Simulation summary

At the r2SCAN+rVV10 level, C7H6Cl2N2S in P-1 shows an energy separation ΔE to the next valence band of 0.05 eV.

According to r²SCAN, EuHCl in P4/nmm, tetragonal (under uniaxial strain of +1% in the [110] direction) has a magnetic moment per atom of 2.33 μB/atom.

At the r²SCAN level, TaNbIrPd in Pmmm, orthorhombic shows a color coordinate L* of 83, an a* of -2, a b* (CIELAB color) of 4 and a CIELAB chroma of 4.

At the r²SCAN level, MgTaCoRu in F-43m shows a cell volume per atom of 14.3 A^3/atom.

At the r²SCAN level, Sr2Ge3Si in Fmmm shows an avg. Bader vol. (Sr) of 20.1 Å3, an avg. Bader vol. (Ge) of 28.7 Å3 and an avg. Bader vol. (Si) of 25.6 Å3.

According to r2SCAN with HSE06 band edges, Pd vacancy in PdP2 in C2/c (remark: further charges may be stable) has a no. of unpaired electrons for defect charge 0 of 0.00, a no. of unpaired electrons for defect charge -1 of 1 and a no. of unpaired electrons for defect charge -2 of 0.00.

According to r²SCAN, Ti2CN in P4/mmm, tetragonal has a dω/dP of the highest-frequency phonon of 2.8 cm-1/GPa, a γ_i of the highest-frequency mode of 1.30, a minimum of −∂ln ω_i/∂ln V over modes with ω_i ≥ 50 cm-1 of 1.3 and a K_0 of 281 GPa.

According to r2SCAN with HSE06 band edges, Zr substituting for Y (Zr_{Y}) in K7BaY2B15O30 in R32, rhombohedral (at the chemical potential limit most favorable to the defect) (remark: further charges may be stable) has an E_f(q = +1, E_F = E_VBM) of -3.72 eV.

At the r2SCAN+U level, Be3Mn4Ge3O12Se in P-43n, cubic shows a calculated minimum direct band gap of 3.10 eV.

According to r²SCAN, LaAlGeO5 in C2/c, monoclinic (remark: elastically unstable) has an elastic stiffness constant C11 of 224 GPa, an elastic stiffness constant C12 of 90.3 GPa, an elastic stiffness constant C13 of 78.5 GPa, an elastic stiffness constant C22 of 313 GPa, an elastic stiffness constant C23 of 108 GPa and an elastic stiffness constant C33 of 283 GPa.

According to r2SCAN+U shifted to the HSE06 gap, NaMgCo2F8 in Cmmm, orthorhombic has a refractive index n (λ → ∞) of 2.39, an electronic part of the relative permittivity (ε_el) of 5.73, a refractive index at 589 nm of 1.44, a Δn(λ → ∞) of 2.041, a Δn(589 nm) of 0.425 and a direct-transition absorption onset at α = 1 × 10⁴ cm⁻¹ of 0.61 eV.

At the rev-vdW-DF2 level, GdSnI8O23Cl in P1 shows a density ρ of 4.99 g/cm³ and an E_compound − E_competing phases of 40 meV atom⁻¹.